{"compound": "NiAl2SiO6", "space_group": "R3", "system": "(0001) surface", "method": "r²SCAN", "E_surf [J/m2]": 1.75}
{"compound": "BaPtAu4", "space_group": "Cmmm", "system": "at 2 gigapascals", "method": "PBEsol", "average DOS within approximately ±0.2 eV of the Fermi level [states/eV per atom]": 0.281}
{"compound": "C15H12F2O2", "space_group": "P-1", "method": "r2SCAN+rVV10", "formation energy from the elements [eV per atom]": -0.26}
{"compound": "Ni12Al3Si", "space_group": "P4/mmm", "method": "r²SCAN", "d ln M/d ln V": 1.18, "bulk modulus −V(∂P/∂V) [GPa]": 210}
{"compound": "In2Sn3Br8", "space_group": "C2/m", "method": "r2SCAN+rVV10", "occupation n_5s per In atom": 1.9, "band center ε_5s − E_VBM of occupied In states [eV]": -2.76, "occupation n_5p per In atom": 0.9, "occupation n_5s per Sn atom": 1.9, "band center ε_5s − E_VBM of occupied Sn states [eV]": -5.58, "occupation n_5p per Sn atom": 1.5}
{"compound": "Pt7Ga3", "space_group": "C2/m", "method": "r²SCAN", "unscreened intraband plasma energy [eV]": 3.15, "lowest bare plasma energy over all polarisations [eV]": 2.61, "ħω of the lowest plasmon [eV]": 20.91, "solar absorptance of an opaque sample [%]": 40, "visible light transmittance of a 10 nm film [%]": 18, "width of the energy range where the principal components of Re ε differ in sign [eV]": 0.00}
{"compound": "ordered NiGe0.5Si0.5", "space_group": "P21/m", "method": "r²SCAN", "phonon energy at 50% accumulation of the 77 K electrical resistivity [meV]": 16}
{"compound": "Rb2SrAs2O6", "space_group": "C2/m", "method": "r2SCAN shifted to the HSE06 gap", "refractive index extrapolated to infinite wavelength": 1.71, "high-frequency dielectric constant": 2.94, "589 nm refractive index": 1.74, "Δn(λ → ∞)": 0.034, "double refraction for 589 nm light": 0.048, "νd": 37}
{"compound": "CePrN2", "space_group": "R-3m", "method": "r²SCAN", "bare plasma frequency ωpl [eV]": 2.48, "RMS Fermi velocity [×10⁵ m/s]": 2.75, "ρ0 × λ [×10⁻¹⁶ Ω m²]": 25.8, "lowest plasma frequency ωp [eV]": 1.94, "largest intraband plasma frequency [eV]": 2.71, "resistivity × MFP along the best axis [×10⁻¹⁶ Ω m²]": 21.9}
{"compound": "Hf2V3W", "space_group": "R-3m", "method": "r²SCAN", "σ_abs/V for a small spherical nanoparticle in water at λ = 400–700 nm [μm²/μm³]": 10, "σ_abs/V for a small spherical nanoparticle in water at λ = 700–1350 nm [μm²/μm³]": 4.2}
{"compound": "SrCd3O4", "space_group": "Cmmm", "method": "r²SCAN", "average QTAIM atomic volume of Sr [Å^3]": 15.0, "average QTAIM atomic volume of Cd [Å^3]": 14.7, "average QTAIM atomic volume of O [Å^3]": 13.1}
{"compound": "La3Ga2", "space_group": "I4/mmm", "system": "biaxially strained by -3% in the (001) plane", "method": "HSEsol", "remark": "doubtful: it relaxed to a cell whose proportions differ from the given one's by over 8%; without LO-TO splitting", "maximum zone-center phonon frequency (no LO-TO splitting) [1/cm]": 130}
{"compound": "MnNiCuIn", "space_group": "F-43m", "method": "r²SCAN", "d ln M/d ln V": 0.38, "bulk modulus −V(∂P/∂V) [GPa]": 127}
{"compound": "Ag16Zn8TiSi7O32", "space_group": "P1", "method": "r2SCANh", "formation energy from the elements [eV per atom]": -1.64}
{"compound": "a-SiAlOxNy (Si:Al = 64:36, O:N = 92:8)", "method": "r2SCAN with HSE06's shift", "remark": "a learned potential made the glass", "calculated band gap energy by the Tauc method [eV]": 6.248, "n (λ = 633 nm)": 1.594}
{"compound": "CuGaTeS", "space_group": "I212121", "method": "r²SCAN", "atomic volume [Å³ per atom]": 22.7}